Computed values

According to DFT-r2SCAN, Ti2TaPt (P42/mmc) (remark: metallic, and in good metals electrons carry most of the heat) has a K/G of 1.96, a longitudinal wave velocity of 5.19 km/s, a transverse wave speed c_T of 2.86 km/s, a Debye sound velocity v_D of 3.19 km/s, a Debye characteristic temperature of 374 K and a minimum lattice thermal conductivity of 0.94 W/(m K). At the r2SCAN+rVV10 with HSE06 band edges level, Fd-3m HfMo2(100) on Fdd2 TiP2S6(100) (remark: this method failed a lab check: a barrier's change between two metals on one substrate) shows an electron barrier height of 0.66 eV and a hole barrier height of 1.67 eV. At the PBEsol+SOC level, tetragonal ordered Sn0.25Si0.75 (P-4m2, No. 115) (P = 0.5 GPa) shows a lowest ω_opt(Γ) (< 0 if imaginary) of 85.24 cm⁻¹. At the DFT-r2SCAN level, the (010) surface of triclinic magnesium pyrovanadate (terminated by O over O, O and Mg2V, from the bulk band edges) shows a surface ionization energy of 8.0 eV. At the DFT-PBEsol level, tetragonal BaAu2ZnGa (I-4m2, No. 119) shows a lowest ω_opt(Γ) (< 0 if imaginary) of 53.76 cm⁻¹, a phonon-limited in-plane resistivity ρ_ab at 300 K of 25.63 μΩ cm, an e-ph resistivity at 300 K (I ∥ c) of 66.92 μΩ cm, an electron-phonon interaction constant lambda of 0.573 and an electron mean free path at 300 K of 5.092 nm. According to r2SCAN + SOC, valence-band holes in monoclinic Bi2MgPtO6 (P2_1/c, No. 14) has a max. power factor/τ (T = 300 K) of 12 ×10¹⁰ W/(m K² s), a max. power factor/τ (T = 600 K) of 21 ×10¹⁰ W/(m K² s) and a max. power factor/τ (T = 900 K) of 25 ×10¹⁰ W/(m K² s). According to DFT-r2SCAN, Ag2BiF6 (Pmn21) has a F 2p PDOS per atom integrated over occupied states of 5.7 and a band center ε_2p − E_F of occupied F states of -4.04 eV. At the r2SCAN shifted to the HSE06 gap level, tetragonal PdCrGeO6 (P4_2nm, No. 102) shows a n_∞ of 2.77, a high-frequency relative permittivity of 7.68, a refractive index at 589 nm of 3.33, a birefringence in the long-wavelength limit of 0.159, a double refraction for 589 nm light of 0.452 and a threshold energy for direct absorption of 1 per micrometer of 2.26 eV. At the DFT-r2SCAN level, cubic TiCo3B (Pm-3m, No. 221) (constrained to the ZrCo3B lattice) (remark: doubtful) shows a mean distance to the closest neighbouring atom of 2.078 Å and a mean distance between the titanium site and the 12 closest atoms of 2.715 Å. According to r2SCAN+rVV10 and r2SCAN, monoclinic germanium arsenide (C2/m, No. 12) has a frequency ω of the strongest infrared-active mode of 256 cm⁻¹, an intensity of the strongest infrared line of 48.6 km/mol, a total intensity of the IR-active modes of 114 km/mol and a highest infrared-active longitudinal optical mode frequency of 302 cm⁻¹. At the DFT-HSE06 level, cubic Ni4InSe8 (F-43m, No. 216) shows a magnitude of the largest Ni magnetic moment within atomic spheres of 1.10 μB and a magnitude of the largest Se magnetic moment within atomic spheres of 0.22 μB. According to DFT-r2SCAN, rhombohedral LaRh2IrGa4 (R-3m, No. 166) has a mean atomic volume of 17 Å3/atom. According to HSE06 + SOC, n-type carriers in orthorhombic SrYCuTe2S (Cmcm, No. 63) has a thermopower S with 1e+18 carriers/cm³ at 300 K of -391 μV K⁻¹, a thermopower S with 1e+19 carriers/cm³ at 300 K of -201 μV K⁻¹ and a thermopower S with 1e+20 carriers/cm³ at 300 K of -63 μV K⁻¹. According to DFT-HSE06, triclinic CoTi(PO4)2 (P1, No. 1) has a magnitude of the largest Co magnetic moment within atomic spheres of 2.70 μB. According to DFT-r2SCAN, tetragonal CuHfF2 (P4/mmm, No. 123) has a net spin moment of 0.0 μB per atom. According to r2SCAN+rVV10, Gd3Au3Bi4 (I-43d) has a vibrational Helmholtz energy A_vib at 50 K of 15 meV atom⁻¹, a vibrational Helmholtz energy A_vib at 100 K of 6 meV atom⁻¹, a vibrational Helmholtz energy A_vib at 200 K of -27 meV atom⁻¹, a vibrational Helmholtz energy A_vib at 298 K of -72 meV atom⁻¹, a vibrational Helmholtz energy A_vib at 600 K of -254 meV atom⁻¹ and a vibrational Helmholtz energy A_vib at 1000 K of -556 meV atom⁻¹.